Calculated properties

- CaAu2O4 [I41/a], electrons: HSE06 with spin–orbit coupling thermopower at 300 K for a doping level of 1e+18 cm⁻³ -614 μV/K, thermopower at 300 K for a doping level of 1e+19 cm⁻³ -416 μV/K, thermopower at 300 K for a doping level of 1e+20 cm⁻³ -223 μV/K, thermopower at 300 K for a doping level of 1e+21 cm⁻³ -69 μV/K
- orthorhombic V₂MoO₈ [Cmm2, no. 35], electrons in the conduction band: HSE06 with spin–orbit coupling thermopower at 300 K for a doping level of 1e+18 cm⁻³ -550 μV/K, thermopower at 300 K for a doping level of 1e+19 cm⁻³ -354 μV/K, thermopower at 300 K for a doping level of 1e+20 cm⁻³ -175 μV/K, thermopower at 300 K for a doping level of 1e+21 cm⁻³ -69 μV/K
- YBiO4 [P2/c], electrons: HSE06 with spin–orbit coupling thermopower at 300 K for a doping level of 1e+18 cm⁻³ -382 μV/K, thermopower at 300 K for a doping level of 1e+19 cm⁻³ -194 μV/K, thermopower at 300 K for a doping level of 1e+20 cm⁻³ -61 μV/K
- tetragonal LiIrSn₄ [I4/mcm, no. 140], electrons in the conduction band: r²SCAN with spin–orbit coupling (remark: The undoped crystal's own electrons and holes change the coefficient by 10 μV/K or more up to 10²¹ per cm³ at 300 K, up to 10²¹ at 600 K and up to 10²¹ at 900 K, and the second set's often at heavier doping and lower temperature too. Those values hang on the overlap, and on giving electrons and holes the same relaxation time. HSE06 gives these bands no gap) thermopower at 300 K for a doping level of 1e+18 cm⁻³ -21 μV/K, thermopower at 300 K for a doping level of 1e+19 cm⁻³ -21 μV/K, thermopower at 300 K for a doping level of 1e+20 cm⁻³ -26 μV/K, thermopower at 300 K for a doping level of 1e+21 cm⁻³ -26 μV/K
- rhombohedral CaZn(CO₃)₂ [R-3, no. 148], electrons in the conduction band: r²SCAN with spin–orbit coupling thermopower at 300 K for a doping level of 1e+18 cm⁻³ -508 μV/K, thermopower at 300 K for a doping level of 1e+19 cm⁻³ -312 μV/K, thermopower at 300 K for a doping level of 1e+20 cm⁻³ -134 μV/K, thermopower at 300 K for a doping level of 1e+21 cm⁻³ -34 μV/K
- orthorhombic TeO₂ [Ima2, no. 46], electrons in the conduction band: HSE06 with spin–orbit coupling thermopower at 300 K for a doping level of 1e+18 cm⁻³ -579 μV/K, thermopower at 300 K for a doping level of 1e+19 cm⁻³ -380 μV/K, thermopower at 300 K for a doping level of 1e+20 cm⁻³ -184 μV/K, thermopower at 300 K for a doping level of 1e+21 cm⁻³ -50 μV/K
- YB4 [P4/mbm], electrons: r²SCAN with spin–orbit coupling (remark: The undoped crystal's own electrons and holes change the coefficient by 10 μV/K or more up to 10²¹ per cm³ at 300 K, up to 10²¹ at 600 K and up to 10²¹ at 900 K, and the second set's often at heavier doping and lower temperature too. Those values, of which some even have their sign reversed, hang on the overlap, and on giving electrons and holes the same relaxation time. r2SCAN can close a real gap. HSE06 gives these bands no gap) thermopower at 300 K for a doping level of 1e+18 cm⁻³ 2 μV/K, thermopower at 300 K for a doping level of 1e+19 cm⁻³ 2 μV/K, thermopower at 300 K for a doping level of 1e+20 cm⁻³ 2 μV/K, thermopower at 300 K for a doping level of 1e+21 cm⁻³ -3 μV/K
- orthorhombic Sr₄ZrTi₃O₁₂ [Pmmm, no. 47], hole carriers: HSE06 with spin–orbit coupling thermopower at 300 K for a doping level of 1e+18 cm⁻³ 699 μV/K, thermopower at 300 K for a doping level of 1e+19 cm⁻³ 501 μV/K, thermopower at 300 K for a doping level of 1e+20 cm⁻³ 309 μV/K, thermopower at 300 K for a doping level of 1e+21 cm⁻³ 139 μV/K
- rutile MgF₂, electrons in the conduction band: HSE06 with spin–orbit coupling thermopower at 300 K for a doping level of 1e+18 cm⁻³ -413 μV/K, thermopower at 300 K for a doping level of 1e+19 cm⁻³ -221 μV/K, thermopower at 300 K for a doping level of 1e+20 cm⁻³ -72 μV/K
- fluornatrocoulsellite (Na₃CaMg₃AlF₁₄), electrons in the conduction band: r²SCAN with spin–orbit coupling thermopower at 300 K for a doping level of 1e+18 cm⁻³ -421 μV/K, thermopower at 300 K for a doping level of 1e+19 cm⁻³ -229 μV/K, thermopower at 300 K for a doping level of 1e+20 cm⁻³ -76 μV/K
- monoclinic Ru₂As₃P [Pm, no. 6], electrons in the conduction band: HSE06 with spin–orbit coupling thermopower at 300 K for a doping level of 1e+18 cm⁻³ -495 μV/K, thermopower at 300 K for a doping level of 1e+19 cm⁻³ -302 μV/K, thermopower at 300 K for a doping level of 1e+20 cm⁻³ -133 μV/K, thermopower at 300 K for a doping level of 1e+21 cm⁻³ -35 μV/K
- monoclinic Sr₄Bi₂O [P2₁/m, no. 11], hole carriers: HSE06 with spin–orbit coupling thermopower at 300 K for a doping level of 1e+18 cm⁻³ 300 μV/K, thermopower at 300 K for a doping level of 1e+19 cm⁻³ 158 μV/K, thermopower at 300 K for a doping level of 1e+20 cm⁻³ 77 μV/K, thermopower at 300 K for a doping level of 1e+21 cm⁻³ 26 μV/K
- Pb7SnTe8 [Fm-3m], holes: r²SCAN with spin–orbit coupling (remark: The undoped crystal's own electrons and holes change the coefficient by 10 μV/K or more up to 10¹⁹ per cm³ at 300 K, up to 10¹⁹ at 600 K and up to 10²⁰ at 900 K, and the second set's often at heavier doping and lower temperature too. Those values, of which some even have their sign reversed, hang on the overlap, and on giving electrons and holes the same relaxation time. r2SCAN can close a real gap. HSE06 gives these bands no gap) thermopower at 300 K for a doping level of 1e+18 cm⁻³ -19 μV/K, thermopower at 300 K for a doping level of 1e+19 cm⁻³ 76 μV/K, thermopower at 300 K for a doping level of 1e+20 cm⁻³ 141 μV/K, thermopower at 300 K for a doping level of 1e+21 cm⁻³ 41 μV/K
- PbSb2O6-type SrSb₂O₆, electrons in the conduction band: r²SCAN with spin–orbit coupling thermopower at 300 K for a doping level of 1e+18 cm⁻³ -384 μV/K, thermopower at 300 K for a doping level of 1e+19 cm⁻³ -195 μV/K, thermopower at 300 K for a doping level of 1e+20 cm⁻³ -60 μV/K
- orthorhombic CaAg₂GeSe₄ [I222, no. 23], hole carriers: HSE06 with spin–orbit coupling thermopower at 300 K for a doping level of 1e+18 cm⁻³ 371 μV/K, thermopower at 300 K for a doping level of 1e+19 cm⁻³ 183 μV/K, thermopower at 300 K for a doping level of 1e+20 cm⁻³ 55 μV/K
- cubic Zn₄SeS₃ [P-43m, no. 215], electrons in the conduction band: HSE06 with spin–orbit coupling thermopower at 300 K for a doping level of 1e+18 cm⁻³ -283 μV/K, thermopower at 300 K for a doping level of 1e+19 cm⁻³ -113 μV/K, thermopower at 300 K for a doping level of 1e+20 cm⁻³ -30 μV/K
- hexagonal Ba₄Nb₂O₉ [P6₃/m, no. 176], electrons in the conduction band: HSE06 with spin–orbit coupling thermopower at 300 K for a doping level of 1e+18 cm⁻³ -602 μV/K, thermopower at 300 K for a doping level of 1e+19 cm⁻³ -405 μV/K, thermopower at 300 K for a doping level of 1e+20 cm⁻³ -212 μV/K, thermopower at 300 K for a doping level of 1e+21 cm⁻³ -59 μV/K
- Sc2Se3 [C2/m], electrons: r²SCAN with spin–orbit coupling (remark: The undoped crystal's own electrons and holes change the coefficient by 10 μV/K or more up to 10¹⁸ per cm³ at 900 K, and the second set's often at heavier doping and lower temperature too. Those values hang on the gap, and on giving electrons and holes the same relaxation time. r2SCAN usually makes a gap too narrow. HSE06 gives these bands a gap of 1.24 eV) thermopower at 300 K for a doping level of 1e+18 cm⁻³ -508 μV/K, thermopower at 300 K for a doping level of 1e+19 cm⁻³ -315 μV/K, thermopower at 300 K for a doping level of 1e+20 cm⁻³ -144 μV/K, thermopower at 300 K for a doping level of 1e+21 cm⁻³ -33 μV/K
- Ba2SrSnO [Imma], holes: HSE06 with spin–orbit coupling thermopower at 300 K for a doping level of 1e+18 cm⁻³ 17 μV/K, thermopower at 300 K for a doping level of 1e+19 cm⁻³ 130 μV/K, thermopower at 300 K for a doping level of 1e+20 cm⁻³ 39 μV/K
- monoclinic AgInSeS [Cc, no. 9], hole carriers: r²SCAN with spin–orbit coupling (remark: The undoped crystal's own electrons and holes change the coefficient by 10 μV/K or more up to 10¹⁹ per cm³ at 900 K, and the second set's often at heavier doping and lower temperature too. Those values, of which some even have their sign reversed, hang on the gap, and on giving electrons and holes the same relaxation time. r2SCAN usually makes a gap too narrow. HSE06 gives these bands a gap of 1.22 eV) thermopower at 300 K for a doping level of 1e+18 cm⁻³ 463 μV/K, thermopower at 300 K for a doping level of 1e+19 cm⁻³ 276 μV/K, thermopower at 300 K for a doping level of 1e+20 cm⁻³ 141 μV/K, thermopower at 300 K for a doping level of 1e+21 cm⁻³ 65 μV/K
- tetragonal YAgF₄ [P4/mmm, no. 123], hole carriers: r²SCAN with spin–orbit coupling (remark: The holes are so heavy that they may hop rather than move in bands, which the calculation assumes) thermopower at 300 K for a doping level of 1e+18 cm⁻³ 861 μV/K, thermopower at 300 K for a doping level of 1e+19 cm⁻³ 663 μV/K, thermopower at 300 K for a doping level of 1e+20 cm⁻³ 464 μV/K, thermopower at 300 K for a doping level of 1e+21 cm⁻³ 263 μV/K
- thortveitite-type Y₂Si₂O₇, electrons in the conduction band: r²SCAN with spin–orbit coupling thermopower at 300 K for a doping level of 1e+18 cm⁻³ -418 μV/K, thermopower at 300 K for a doping level of 1e+19 cm⁻³ -226 μV/K, thermopower at 300 K for a doping level of 1e+20 cm⁻³ -76 μV/K, thermopower at 300 K for a doping level of 1e+21 cm⁻³ -32 μV/K
- β-Sr₂SiO₄ [P2₁/c, no. 14], electrons in the conduction band: HSE06 with spin–orbit coupling thermopower at 300 K for a doping level of 1e+18 cm⁻³ -384 μV/K, thermopower at 300 K for a doping level of 1e+19 cm⁻³ -195 μV/K, thermopower at 300 K for a doping level of 1e+20 cm⁻³ -59 μV/K
- cubic Mg₃CdS₄ [P-43m, no. 215], electrons in the conduction band: HSE06 with spin–orbit coupling thermopower at 300 K for a doping level of 1e+18 cm⁻³ -317 μV/K, thermopower at 300 K for a doping level of 1e+19 cm⁻³ -138 μV/K, thermopower at 300 K for a doping level of 1e+20 cm⁻³ -37 μV/K